Calculated properties

fcc Co (100)/Cs2P3 (001) by r2SCAN+rVV10 with HSE06 band edges (remark: this method failed a lab check: a barrier's change between two metals on one substrate) => electron barrier 1.32 eV, hole barrier 0.0651 eV
TiC (100)/Sr4P2O (001) by r2SCAN+rVV10 with HSE06 band edges (remark: this method failed a lab check: a barrier's change between two metals on one substrate) => electron barrier 1.37 eV, hole barrier 0.53 eV
a-Y0.9Hf0.1O1.55 deposited on GaN by r2SCAN with hybrid band edges (remark: a learned potential made the glass; this method failed a lab check: barrier for electrons) => electron barrier 1.409 eV
P substituting for Si at the PtSi(001)/Si(001) interface, areal density 0.84 × 10¹⁴ cm⁻² by HSE06 hybrid DFT (remark: an idealized interface; the same calculation in r2SCAN failed its lab check) => electron barrier 0.75 eV, hole barrier 0.40 eV
Er3Si5 on diamond(001) by r2SCAN with HSE06 band edges (remark: this method failed its lab check; 4f levels left out) => electron barrier 4.31 eV, hole barrier 0.99 eV
PdCoO2 on Ge(111) by r2SCAN with HSE06 band edges (remark: this method failed its lab check) => electron barrier 0.65 eV, hole barrier 0.00 eV
interface between PdGa and c-BN (110) by r2SCAN with HSE06 band edges (remark: this method failed its lab check) => electron barrier 2.10 eV, hole barrier 3.68 eV
interface between AuCu3 and InGaP2 (001) by r2SCAN with HSE06 band edges (remark: this method failed its lab check) => electron barrier 1.03 eV, hole barrier 0.70 eV
Ru (0001)/AlGaAs2 (100) [zincblende (110)] by r2SCAN+rVV10 with HSE06 band edges (remark: this method failed a lab check: a barrier's change between two metals on one substrate) => electron barrier 0.53 eV, hole barrier 1.22 eV
ThNi2 (0001)/BeTe (111)B, coincidence cell 2 by r2SCAN+rVV10 with HSE06 band edges (remark: this method failed a lab check: a barrier's change between two metals on one substrate) => electron barrier 1.97 eV, hole barrier 0.418 eV
LuSi on GaN(10-10) by r2SCAN with HSE06 band edges (remark: this method failed its lab check) => electron barrier 0.73 eV, hole barrier 2.42 eV
HoMg (110)/BaMg2Bi2 (0001) by r2SCAN+rVV10 with HSE06 band edges (remark: this method failed a lab check: a barrier's change between two metals on one substrate; 4f levels left out) => electron barrier 0.123 eV
a-Ga0.9Si0.1O1.55 deposited on 1L-MoTe2 by r2SCAN with hybrid band edges (remark: a learned potential made the glass; this method failed its lab check) => electron barrier -0.039 eV, hole barrier 3.83 eV
interface between V and ZnSe (001) by r2SCAN with HSE06 band edges (remark: this method failed a lab check: a barrier's change between two contacts on one III–V crystal; this method failed a lab check: a barrier's change between two nitrides or other such compounds on Si or Ge) => electron barrier 1.17 eV, hole barrier 1.12 eV
interface between Cu and InAlP2 (001) by r2SCAN with HSE06 band edges (remark: this method failed a lab check: a barrier's change between two contacts on one III–V crystal; this method failed a lab check: a barrier's change between two nitrides or other such compounds on Si or Ge) => electron barrier 1.05 eV, hole barrier 1.18 eV
interface between PtSi and Si (111), with interfacial Sc by r2SCAN with HSE06 band edges (remark: this method failed its lab check) => electron barrier 0.53 eV, hole barrier 0.59 eV